Computed values

Ca<sub>2</sub>PbO<sub>4</sub> (Pbam, orthorhombic) by PBE => density 5.85 g/cm³, energy above competing phases -55 meV/atom, cohesive energy 4.88 eV/atom
Li2W2P3Cl (R-3m) by r2SCAN => density 6.90 g/cm³, cohesive energy 4.56 eV/atom, states at Fermi level 0.27 per eV per atom
PbNi<sub>3</sub>Mn<sub>4</sub>O<sub>12</sub> (Im-3, cubic) by r2SCAN => density 6.90 g/cm³, energy above competing phases 145 meV/atom, cohesive energy 4.80 eV/atom
LaTe<sub>2</sub> (Pma2, orthorhombic) by r2SCAN+rVV10 => density 6.81 g/cm³, energy above competing phases -28 meV/atom, cohesive energy 4.72 eV/atom, states at Fermi level 0.09 per eV per atom [expt.: LaTe2 (Fe2As structure, P4/nmm): density 6.82 g/cm³]
Ge<sub>2</sub>SiO<sub>6</sub> (C2, monoclinic) by r2SCAN+rVV10 => density 3.86 g/cm³, energy above competing phases 77 meV/atom, cohesive energy 5.55 eV/atom
anti-Ruddlesden-Popper Sr<sub>4</sub>P<sub>2</sub>O by r2SCAN+rVV10 => density 3.90 g/cm³, energy above competing phases -32 meV/atom, cohesive energy 4.34 eV/atom
honeycomb-ordered Na<sub>3</sub>Ni<sub>2</sub>SbO<sub>6</sub> by PBE => density 4.98 g/cm³, energy above competing phases 36 meV/atom, cohesive energy 4.17 eV/atom
double perovskite Cs<sub>2</sub>NaFeCl<sub>6</sub> (Fm-3m, cubic) by r2SCAN+U+rVV10 => density 3.43 g/cm³
Sr2MgPd2 (Immm) by r2SCAN => density 5.34 g/cm³, energy above competing phases 3 meV/atom, cohesive energy 3.27 eV/atom, states at Fermi level 0.44 per eV per atom
Rb<sub>2</sub>BeTiO<sub>4</sub> (C222<sub>1</sub>, orthorhombic) by r2SCAN => density 3.97 g/cm³, energy above competing phases 40 meV/atom, cohesive energy 5.34 eV/atom
ScNi<sub>3</sub>B<sub>2</sub> (P6/mmm, hexagonal) by PBE => density 6.38 g/cm³, energy above competing phases 62 meV/atom, cohesive energy 5.64 eV/atom, states at Fermi level 0.67 per eV per atom
TiIr (P4/mmm) by r2SCAN => density 13.41 g/cm³, energy above competing phases 24 meV/atom, cohesive energy 6.84 eV/atom, states at Fermi level 0.93 per eV per atom